{"formula": "tetragonal TiZn", "sg": "P4/mmm", "xc": "r2SCAN", "mean density of states in a window of roughly ±0.4 eV centred on EF [states/eV per atom]": 0.547, "spin polarization ratio near the Fermi energy [%]": 7.23, "largest atomic spin magnetic moment [μB]": 0.766}
{"formula": "tetragonal CoCuIn2", "sg": "P4/mmm", "case": "neutral In-on-Cu antisite, 32-atom cell", "xc": "r2SCAN", "mean density of states in a window of roughly ±0.4 eV centred on EF [states/eV per atom]": 0.304, "total magnetization of the cell [μB]": 0.000, "largest atomic spin magnetic moment [μB]": 1.198}
{"formula": "cubic Sc2AgGa", "sg": "Fm-3m", "case": "neutral Ag-on-Sc antisite, 32-atom cell", "xc": "TM", "mean density of states in a window of roughly ±0.4 eV centred on EF [states/eV per atom]": 0.746}
{"formula": "hexagonal YPd6Sb4", "sg": "P-6m2", "xc": "LDA", "mean density of states in a window of roughly ±0.4 eV centred on EF [states/eV per atom]": 0.461}
{"formula": "tetragonal MnFePdNi9", "sg": "P4mm", "xc": "LDA", "mean density of states in a window of roughly ±0.4 eV centred on EF [states/eV per atom]": 1.238, "spin polarization ratio near the Fermi energy [%]": -27.49, "largest atomic spin magnetic moment [μB]": 2.913}
{"formula": "Y2ScGa9", "sg": "P4/mmm", "case": "neutral Ga vacancy (site 1 of 4), 24-atom cell", "xc": "r2SCAN+SOC", "mean density of states in a window of roughly ±0.4 eV centred on EF [states/eV per atom]": 0.361}
{"formula": "monoclinic Nb3SeTe8", "sg": "C2/m", "xc": "LDA", "mean density of states in a window of roughly ±0.4 eV centred on EF [states/eV per atom]": 0.688}
{"formula": "tetragonal CuFeCo4Se8", "sg": "I-4m2", "case": "neutral Se-site vacancy (next to 3 Co and 1 Cu), 28-atom cell", "xc": "r2SCAN", "remark": "not the ground state", "mean density of states in a window of roughly ±0.4 eV centred on EF [states/eV per atom]": 0.395, "largest atomic spin magnetic moment [μB]": 3.194}
{"formula": "Fe3Ni", "sg": "Pm-3n", "case": "Pt substituting for Ni, 25% Pt", "xc": "r2SCAN", "mean density of states in a window of roughly ±0.4 eV centred on EF [states/eV per atom]": 0.585, "spin polarization ratio near the Fermi energy [%]": -55.34, "total magnetization of the cell [μB]": 36.3, "largest atomic spin magnetic moment [μB]": 2.873}
{"formula": "tetragonal Sr2NiTaO6", "sg": "I4/m", "case": "La-on-Sr substitution, 1 in 8", "xc": "PBEsol", "mean density of states in a window of roughly ±0.4 eV centred on EF [states/eV per atom]": 0.186, "spin polarization ratio near the Fermi energy [%]": 81.94, "total magnetization of the cell [μB]": 5, "largest atomic spin magnetic moment [μB]": 1.003}
{"formula": "tetragonal Ba3Ni2O6", "sg": "I4/mmm", "case": "-1.6% biaxial strain in the (100) plane", "xc": "r2SCAN", "mean density of states in a window of roughly ±0.4 eV centred on EF [states/eV per atom]": 0.514, "spin polarization ratio near the Fermi energy [%]": 29.46, "largest atomic spin magnetic moment [μB]": 0.953, "elastic strain energy [meV/atom]": 4.231, "average in-plane normal stress (+ tensile, − compressive) [GPa]": -2.624}
{"formula": "rhombohedral Pt3Se4Te2", "sg": "R3", "case": "Sb-on-Te substitution (site 2 of 2), 1 in 8", "xc": "r2SCAN+D3(BJ)", "mean density of states in a window of roughly ±0.4 eV centred on EF [states/eV per atom]": 0.263}